r2SCAN with spin–orbit coupling predicts that mobile electrons in strontium zirconium oxide (space group Cmcm) has a peak τ-scaled power factor σS²/τ at 300 K under the constraint abs(S) ≥ 100 μV K⁻¹ of 5.7 ×10¹⁰ W/(m K² s) and a peak τ-scaled power factor σS²/τ at 600 K under the constraint abs(S) ≥ 100 μV K⁻¹ of 32 ×10¹⁰ W/(m K² s).

r2SCAN with spin–orbit coupling gives electrons in LiZnPO4 (space group Pna21) a (S²σ/τ)_max at T = 300 K of 3.0 ×10¹⁰ W/(m K² s), a (S²σ/τ)_max at T = 600 K of 8.5 ×10¹⁰ W/(m K² s) and a (S²σ/τ)_max at T = 900 K of 16 ×10¹⁰ W/(m K² s).

HSE06 with spin–orbit coupling predicts that holes in zinc carbodiimide (space group I-42d) has a (S²σ/τ)_max at T = 300 K of 22 ×10¹⁰ W/(m K² s), a (S²σ/τ)_max at T = 600 K of 44 ×10¹⁰ W/(m K² s) and a (S²σ/τ)_max at T = 900 K of 57 ×10¹⁰ W/(m K² s).

r2SCAN with spin–orbit coupling predicts that mobile electrons in hexagonal chromium disilicide (remark: The undoped crystal's own electrons and holes change the coefficient by 10 μV/K or more up to 10¹⁹ per cm³ at 600 K and up to 10²⁰ at 900 K, and the second set's often at heavier doping and lower temperature too. Those values, of which some even have their sign reversed, hang on the gap, and on giving electrons and holes the same relaxation time. HSE06 gives these bands a gap of 1.37 eV) has a (S²σ/τ)_max at T = 300 K of 11 ×10¹⁰ W/(m K² s), a (S²σ/τ)_max at T = 600 K of 30 ×10¹⁰ W/(m K² s) and a (S²σ/τ)_max at T = 900 K of 47 ×10¹⁰ W/(m K² s).

r2SCAN with spin–orbit coupling gives mobile electrons in Ba3Sc(CO3)F7 (space group Cmcm) (remark: The electrons are so heavy that they may hop rather than move in bands, which the calculation assumes) a (S²σ/τ)_max at T = 300 K of 2.6 ×10¹⁰ W/(m K² s), a (S²σ/τ)_max at T = 600 K of 2.1 ×10¹⁰ W/(m K² s) and a (S²σ/τ)_max at T = 900 K of 1.6 ×10¹⁰ W/(m K² s).

r2SCAN with spin–orbit coupling predicts that holes in Li2Sn(OH)6·2H2O (space group P21/c) (remark: The holes are so heavy that they may hop rather than move in bands, which the calculation assumes) has a (S²σ/τ)_max at T = 300 K of 6.7 ×10¹⁰ W/(m K² s), a (S²σ/τ)_max at T = 600 K of 7.1 ×10¹⁰ W/(m K² s) and a (S²σ/τ)_max at T = 900 K of 7.8 ×10¹⁰ W/(m K² s).

HSE06 with spin–orbit coupling gives mobile electrons in lanthanum monosilicate (space group C2/c) a (S²σ/τ)_max at T = 300 K of 2.9 ×10¹⁰ W/(m K² s), a (S²σ/τ)_max at T = 600 K of 7.6 ×10¹⁰ W/(m K² s) and a (S²σ/τ)_max at T = 900 K of 11 ×10¹⁰ W/(m K² s).

r2SCAN with spin–orbit coupling predicts that holes in Ba3SnTeS4 (space group Cmcm) has a (S²σ/τ)_max at T = 300 K of 14 ×10¹⁰ W/(m K² s), a (S²σ/τ)_max at T = 600 K of 23 ×10¹⁰ W/(m K² s) and a (S²σ/τ)_max at T = 900 K of 26 ×10¹⁰ W/(m K² s).

r2SCAN with spin–orbit coupling predicts that holes in Ba2MgTeO6 (space group Fm-3m) has a (S²σ/τ)_max at T = 300 K of 33 ×10¹⁰ W/(m K² s), a (S²σ/τ)_max at T = 600 K of 56 ×10¹⁰ W/(m K² s) and a (S²σ/τ)_max at T = 900 K of 64 ×10¹⁰ W/(m K² s).

r2SCAN with spin–orbit coupling predicts that mobile electrons in Ag2CdGeTeSe3 (space group Cm) (remark: The undoped crystal's own electrons and holes change the coefficient by 10 μV/K or more up to 10¹⁸ per cm³ at 600 K and up to 10¹⁹ at 900 K, and the second set's often at heavier doping and lower temperature too. Those values hang on the gap, and on giving electrons and holes the same relaxation time. r2SCAN usually makes a gap too narrow. HSE06 gives these bands a gap of 0.65 eV) has a peak τ-scaled power factor σS²/τ at 600 K under the constraint abs(S) ≥ 100 μV K⁻¹ of 2.5 ×10¹⁰ W/(m K² s) and a peak τ-scaled power factor σS²/τ at 900 K under the constraint abs(S) ≥ 100 μV K⁻¹ of 10 ×10¹⁰ W/(m K² s).

r2SCAN with spin–orbit coupling gives holes in BaCaZnTe3 (space group Cmcm) a (S²σ/τ)_max at T = 300 K of 4.9 ×10¹⁰ W/(m K² s), a (S²σ/τ)_max at T = 600 K of 14 ×10¹⁰ W/(m K² s) and a (S²σ/τ)_max at T = 900 K of 24 ×10¹⁰ W/(m K² s).

HSE06 with spin–orbit coupling gives holes in hexagonal mercury oxide a (S²σ/τ)_max at T = 300 K of 25 ×10¹⁰ W/(m K² s), a (S²σ/τ)_max at T = 600 K of 50 ×10¹⁰ W/(m K² s) and a (S²σ/τ)_max at T = 900 K of 56 ×10¹⁰ W/(m K² s).